Calculated properties

| Compound | Space group | Case | Method | Remark | Result | expt. |
|---|---|---|---|---|---|---|
| Rh2Pd13 | P-1 | - | r²SCAN | - | convex hull distance ΔE_hull 22 meV per atom; E_coh per atom 4.26 eV per atom; total DOS at the Fermi energy 0.98 per eV per atom; band-structure Sommerfeld coefficient γ_band 34.5 mJ/(mol K²); mass density 11.83 g cm⁻³ | - |
| amorphous Co89Zr11 | - | - | r²SCAN | a learned potential made the glass; some cells are partly ordered | phonon entropy at 300 K 3.72 k_B per atom; zero-point energy 34.7 meV per atom | - |
| orthorhombic Ta4FeCu3 | Pmmm, orthorhombic | - | PBEsol+DMFT | - | Sommerfeld coefficient γ 21.752 mJ/(mol K²) | - |
| orthorhombic HfTi2C | Cmmm, orthorhombic | - | PBEsol+DMFT | - | Sommerfeld coefficient γ 8.440 mJ/(mol K²) | - |
| triclinic MnCu7Al4 | P-1, triclinic | - | r²SCAN | - | convex hull distance ΔE_hull 67 meV per atom; E_coh per atom 3.91 eV per atom; total DOS at the Fermi energy 0.29 per eV per atom; band-structure Sommerfeld coefficient γ_band 8.2 mJ/(mol K²); mass density 6.63 g cm⁻³ | - |
| monoclinic CsVS2 | C2/c, monoclinic | constrained to the CsVSe2 lattice | PBEsol+DMFT | - | Sommerfeld coefficient γ 63.96 mJ/(mol K²) | - |
| monoclinic HgZn2Se3 | Cc, monoclinic | - | r2SCAN+rVV10 | - | vibrational entropy at 50 K 45.6 J/(mol K); vibrational entropy at 100 K 103.2 J/(mol K); vibrational entropy at 200 K 188.4 J/(mol K); vibrational entropy at 298 K 244.2 J/(mol K); vibrational entropy at 600 K 346.2 J/(mol K); vibrational entropy at 1000 K 421.8 J/(mol K) | - |
| orthorhombic yttrium(III) sulfide (Y2S3) | Pnma, orthorhombic | - | r²SCAN | - | constant-volume heat capacity (Cv, 50 K) 24.0 J/(mol K); constant-volume heat capacity (Cv, 100 K) 66.5 J/(mol K); constant-volume heat capacity (Cv, 200 K) 103.5 J/(mol K); constant-volume heat capacity (Cv, 298 K) 114.5 J/(mol K); constant-volume heat capacity (Cv, 600 K) 122.0 J/(mol K); constant-volume heat capacity (Cv, 1000 K) 123.5 J/(mol K) | - |
| monoclinic NbSn2Te3SSe2 | Cm, monoclinic | - | PBEsol+DMFT | - | Sommerfeld coefficient γ 6.606 mJ/(mol K²) | - |
| MoMn2Al | Fm-3m | - | PBEsol+DMFT | - | Sommerfeld coefficient γ 37.412 mJ/(mol K²) | - |
| orthorhombic NbVSi | Pnma, orthorhombic | - | r²SCAN | - | convex hull distance ΔE_hull 0.0 meV per atom; E_coh per atom 5.97 eV per atom; total DOS at the Fermi energy 0.38 per eV per atom; band-structure Sommerfeld coefficient γ_band 2.70 mJ/(mol K²); mass density 6.50 g cm⁻³ | - |
| trigonal BaMg2CoH8 | P-3m1, trigonal | - | r²SCAN | - | convex hull distance ΔE_hull 0.0 meV per atom; E_coh per atom 2.81 eV per atom; total DOS at the Fermi energy 0.14 per eV per atom; band-structure Sommerfeld coefficient γ_band 4.0 mJ/(mol K²); mass density 3.42 g cm⁻³ | - |
| orthorhombic Y5Al2Se2 | Cmce, orthorhombic | - | r²SCAN | - | convex hull distance ΔE_hull 68 meV per atom; E_coh per atom 4.73 eV per atom; total DOS at the Fermi energy 0.61 per eV per atom; band-structure Sommerfeld coefficient γ_band 13.05 mJ/(mol K²); mass density 4.83 g cm⁻³ | - |
| amorphous Ta2O5–Al2O3 (95 mol% Ta2O5, 5 mol% Al2O3) | - | - | r2SCAN+rVV10 | a learned potential made the glass | phonon entropy at 300 K 2.43 k_B per atom; zero-point energy 72.4 meV per atom | - |
| orthorhombic silver aluminum telluride (AgAlTe2) | Pmn21, orthorhombic | - | r2SCAN+rVV10 | - | constant-volume heat capacity (Cv, 50 K) 45.6 J/(mol K); constant-volume heat capacity (Cv, 100 K) 71.2 J/(mol K); constant-volume heat capacity (Cv, 200 K) 89.2 J/(mol K); constant-volume heat capacity (Cv, 298 K) 94.4 J/(mol K); constant-volume heat capacity (Cv, 600 K) 98.4 J/(mol K); constant-volume heat capacity (Cv, 1000 K) 99.2 J/(mol K) | - |
| tetragonal ordered BaAg2In1.5Ga0.5 | P-4m2, tetragonal | - | r²SCAN | - | convex hull distance ΔE_hull 63 meV per atom; E_coh per atom 2.88 eV per atom; total DOS at the Fermi energy 0.64 per eV per atom; band-structure Sommerfeld coefficient γ_band 7.50 mJ/(mol K²); mass density 7.09 g cm⁻³ | - |
| tetragonal ZrNbSi2Bi2 | P4mm, tetragonal | - | PBEsol+DMFT | - | Sommerfeld coefficient γ 4.128 mJ/(mol K²) | - |
| hexagonal Mg2Tl | P-62m, hexagonal | - | r²SCAN | - | convex hull distance ΔE_hull 0.0 meV per atom; E_coh per atom 1.90 eV per atom; total DOS at the Fermi energy 0.34 per eV per atom; band-structure Sommerfeld coefficient γ_band 2.40 mJ/(mol K²); mass density 6.08 g cm⁻³; formation enthalpy with spin-orbit coupling -0.100 eV per atom | Mg2Tl (Fe2P type, P-62m): density = 6.05 g/cm³ (powder, X-ray density) |
| amorphous Al90La10 | - | - | r²SCAN | a learned potential made the glass | D(EF) 0.41 per eV per atom; bare electronic specific heat coefficient 1.18 ×10⁻⁴ k_B/K per atom | - |
| orthorhombic ordered InSn0.5Si0.5P2 | Fmm2, orthorhombic | - | r²SCAN | - | convex hull distance ΔE_hull 93 meV per atom; E_coh per atom 3.44 eV per atom; total DOS at the Fermi energy 0.06 per eV per atom; band-structure Sommerfeld coefficient γ_band 0.60 mJ/(mol K²); mass density 4.40 g cm⁻³; formation enthalpy with spin-orbit coupling -0.154 eV per atom | - |
| orthorhombic SrZn2 | Imma, orthorhombic | - | r²SCAN | - | constant-volume heat capacity (Cv, 50 K) 38.1 J/(mol K); constant-volume heat capacity (Cv, 100 K) 61.8 J/(mol K); constant-volume heat capacity (Cv, 200 K) 71.1 J/(mol K); constant-volume heat capacity (Cv, 298 K) 73.2 J/(mol K); constant-volume heat capacity (Cv, 600 K) 74.4 J/(mol K); constant-volume heat capacity (Cv, 1000 K) 74.7 J/(mol K) | - |
| orthorhombic Ac4IrBr5 | Immm, orthorhombic | - | r2SCAN+rVV10 | - | convex hull distance ΔE_hull 55 meV per atom; E_coh per atom 4.79 eV per atom; total DOS at the Fermi energy 0.39 per eV per atom; band-structure Sommerfeld coefficient γ_band 9.1 mJ/(mol K²); mass density 7.18 g cm⁻³; formation enthalpy with spin-orbit coupling -1.741 eV per atom | - |
| patrónite (vanadium tetrasulfide) (VS4) | - | - | r2SCAN+rVV10 | - | constant-volume heat capacity (Cv, 50 K) 21.0 J/(mol K); constant-volume heat capacity (Cv, 100 K) 52.5 J/(mol K); constant-volume heat capacity (Cv, 200 K) 90.5 J/(mol K); constant-volume heat capacity (Cv, 298 K) 106.0 J/(mol K); constant-volume heat capacity (Cv, 600 K) 119.5 J/(mol K); constant-volume heat capacity (Cv, 1000 K) 122.5 J/(mol K) | - |
| Rb6AlSb3 | P21/m | - | r2SCAN+rVV10 | - | vibrational entropy at 50 K 127 J/(mol K); vibrational entropy at 100 K 261 J/(mol K); vibrational entropy at 200 K 419 J/(mol K); vibrational entropy at 298 K 515 J/(mol K); vibrational entropy at 600 K 687 J/(mol K); vibrational entropy at 1000 K 814 J/(mol K) | - |
| ZrAgZn17 | R3m | - | r²SCAN | - | convex hull distance ΔE_hull 26 meV per atom; E_coh per atom 1.86 eV per atom; total DOS at the Fermi energy 0.23 per eV per atom; band-structure Sommerfeld coefficient γ_band 10.3 mJ/(mol K²); mass density 7.64 g cm⁻³ | - |
| rhombohedral MnZr3Se6 | R-3, rhombohedral | - | r²SCAN | - | convex hull distance ΔE_hull 0.0 meV per atom; E_coh per atom 5.01 eV per atom; total DOS at the Fermi energy 0.35 per eV per atom; band-structure Sommerfeld coefficient γ_band 8.1 mJ/(mol K²); mass density 5.70 g cm⁻³ | - |
| monoclinic CaVOS2 | C2/m, monoclinic | - | r²SCAN | - | constant-volume heat capacity (Cv, 50 K) 19.5 J/(mol K); constant-volume heat capacity (Cv, 100 K) 56.5 J/(mol K); constant-volume heat capacity (Cv, 200 K) 94.5 J/(mol K); constant-volume heat capacity (Cv, 298 K) 108.5 J/(mol K); constant-volume heat capacity (Cv, 600 K) 120.0 J/(mol K); constant-volume heat capacity (Cv, 1000 K) 123.0 J/(mol K) | - |
| La6Pt2Se3S | C2/m | - | r2SCAN+rVV10 | - | convex hull distance ΔE_hull 48 meV per atom; E_coh per atom 5.98 eV per atom; total DOS at the Fermi energy 0.69 per eV per atom; band-structure Sommerfeld coefficient γ_band 19.6 mJ/(mol K²); mass density 7.42 g cm⁻³; formation enthalpy with spin-orbit coupling -1.904 eV per atom | - |
| orthorhombic Ti3Mo3Ga2 | Pmm2, orthorhombic | - | r²SCAN | - | convex hull distance ΔE_hull 106 meV per atom; E_coh per atom 4.85 eV per atom; total DOS at the Fermi energy 1.17 per eV per atom; band-structure Sommerfeld coefficient γ_band 22.08 mJ/(mol K²); mass density 7.65 g cm⁻³ | - |
| orthorhombic Co2S | Cmcm, orthorhombic | at p = 2 GPa | PBEsol+DMFT | - | Sommerfeld coefficient γ 7.878 mJ/(mol K²) | - |
| tetragonal copper tungsten selenide (Cu2WSe4) | I-42m, tetragonal | - | r2SCAN+rVV10 | - | vibrational entropy at 50 K 37.8 J/(mol K); vibrational entropy at 100 K 98.0 J/(mol K); vibrational entropy at 200 K 191.8 J/(mol K); vibrational entropy at 298 K 255.5 J/(mol K); vibrational entropy at 600 K 373.8 J/(mol K); vibrational entropy at 1000 K 462.0 J/(mol K) | - |
| orthorhombic V3CP | Cmcm, orthorhombic | - | PBEsol+DMFT at 600 K with a fixed double counting | - | smaller of the magnetic-ion shares of the valence and conduction band edge states in DMFT, taken as 0 when no gap exists or a wide band sets it 0.00 %; electronic heat capacity coefficient by DMFT 11.55 mJ/(mol K²) | - |